At the r²SCAN level, CuInSe2 in C2/m (remark: doubtful: it includes the strain energy of another functional's geometry) shows an energy per atom referenced to the R-3m atomic arrangement of 3.014 meV per atom. According to EAM (force field), tetragonal TiAg in P4/mmm has an energy per atom referenced to the R-3m atomic arrangement of 23.68 meV per atom.